[r2SCAN] Co1 Rh2 Ti3 (space group P4/mmm, No. 123) (remark: doubtful): lowest optical phonon at the zone centre (negative if imaginary) = 78.08 cm⁻¹
[r2SCAN shifted to the HSE06 gap + spin-orbit coupling] At1 Lu1 O1 (space group P4/nmm, No. 129): refractive index at 589 nm (across c) = 2.57, refractive index at 589 nm (along c) = 2.30
[r2SCAN] Ho2 Ir1 Ni3 (space group R-3m, No. 166), neutral Ni vacancy defect (Vac_Ni), Ni-rich: formation energy = 2.0 eV
[r2SCAN+rVV10] Br4 Cs1 In1 Pb1 (space group I4mm, No. 107): energy above hull = 106 meV/atom, cohesive energy = 2.95 eV/atom, density = 4.40 g/cm³, formation energy with spin-orbit coupling = -1.134 eV/atom
[r2SCAN+rVV10] As1 Br2 I1 Zn3 (space group Pm, No. 6): volume = 28 Å³ per atom
[PBEsol] Ir2 Si1 (space group Pnma, No. 62), (112) facet: work function = 5.0 eV
[r2SCAN] trirutile ZnTa2O6: hole Frohlich coupling = 3.12, hole polaron binding = 271 meV, mean longitudinal polar phonon = 83 meV
[r2SCAN+rVV10] F10 O1 Re1 Sb1 (space group Cmmm, No. 65): electrons per atom (filled shells, Re 5d) = 3.5, band centre from the valence band top (filled shells, Re 5d) = -5.27 eV, electrons per atom (filled shells, Sb 5s) = 0.6, band centre from the valence band top (filled shells, Sb 5s) = -6.69 eV, electrons per atom (filled shells, Sb 5p) = 0.8, band centre from the valence band top (filled shells, Sb 5p) = -3.30 eV
[r2SCAN] alpha-quartz SiO2 (space group P3221): compliances at 0 K (S11 + S12) = 10.8 1/TPa, compliances at 0 K (S13) = -1.27 1/TPa, compliances at 0 K (S33) = 9.83 1/TPa
[r2SCAN+rVV10] La1 Pd1 Sb1 (space group P6_3/mmc, No. 194): sunlight absorbed by an opaque piece = 52 %, daylight through a 10 nm film = 32 %, width of hyperbolic range = 0.00 eV, mean interband ε2 from 800 to 2500 nm = 12
[r2SCAN] Ge3 Mn1 Ni12 (space group P4/mmm, No. 123): mean Bader charge (Mn) = 0.70 e, mean Bader charge (Ni) = -0.11 e, mean Bader charge (Ge) = 0.20 e
[GW (G0W0 from r2SCAN)] bixbyite In2O3 (space group Ia-3), -1.2% biaxial strain in the (001) plane: calculated smallest direct gap = 2.079 eV [expt.: unstrained In2O3 (bixbyite, Ia-3): optical gap = 3.71 eV]
[r2SCAN] B1 F6 H1 Rb2 (space group Cm, No. 8): electron density of states mass = 0.55 m_e, effective density of conduction states at 300 K = 1e+19 per cm³, distance to the next conduction band = 2.20 eV, hole mass = 22 m_e, hole density of states mass = 24 m_e, effective density of valence states at 300 K = 3e+21 per cm³
[r2SCAN] Tb3Ga8 (space group C2/m): density = 7.86 g/cm³, energy above competing phases = 15 meV/atom, states at Fermi level = 0.24 per eV per atom
[r2SCAN + spin-orbit coupling] Co1 Ir1 (space group Pmmn, No. 59): magnetic anisotropy constant = 7.32 MJ/m³, magnetic anisotropy energy = 1.2 meV per magnetic atom, magnetic anisotropy field = 18 T, magnetic hardness parameter = 2.97, bound on the energy product = 207 kJ/m³, spin magnetisation = 1.02 T
[r2SCAN] Mn4 Ru1 Ta1 (space group F-43m, No. 216): interband ε2 (3 eV) = 23, interband ε2 (5 eV) = 11
[r2SCAN+rVV10] I4/mcm strontium disulfide (112)/P31c germanium nitride (10-10): work of separation = 1.71 J/m², shortest distance across = 2.30 Å, interface dipole = -1.16 eV
[r2SCAN+rVV10] BaS (space group P63/mmc): quadrupole coupling size (S) = 1.22 MHz, highest NQR line (S) = 0.612 MHz
[r2SCAN] Ba1 Ga1 Mg1 Sr1 (space group F-43m, No. 216): electrons per atom (filled shells, Ba 5p) = 6.0, band centre from the Fermi level (filled shells, Ba 5p) = -13.80 eV, electrons per atom (filled shells, Ga 4s) = 1.7, band centre from the Fermi level (filled shells, Ga 4s) = -5.46 eV, electrons per atom (filled shells, Ga 4p) = 3.3, band centre from the Fermi level (filled shells, Ga 4p) = -0.83 eV
[LDA] 3R-WS2 (space group R3m): formation energy = -1.2 eV per atom [expt.: WS2 (hexagonal, P63/mmc): formation enthalpy = -259.4 kJ/mol (298 K)]
[r2SCAN] La2Pt4ZnGe3 (space group P-4m2): density = 11.5 g/cm³
[r2SCAN] Ga2 Ti3 V1 (space group Cmmm, No. 65): shear modulus = 63.5 GPa, Young's modulus = 161 GPa, Poisson ratio = 0.27, density = 5.92 g/cm³, hydrostatic bulk modulus = 117 GPa, universal anisotropy index = 1.2
[r2SCAN+U with independent particles and HSE06's gap, where absorption reaches 1 per μm] O5 Sr1 V2 (space group Pmmn, No. 59), gap: HSE06, wavelength: 319, thickness: 500 (remark: by direct transitions alone, 0.07 eV above the indirect gap): photon energy at which absorption reaches 1 per μm = 3.36 eV
[r2SCAN+rVV10] Ca4P2O (space group I4/mmm): density = 2.64 g/cm³, energy above competing phases = -42 meV/atom, cohesive energy = 4.62 eV/atom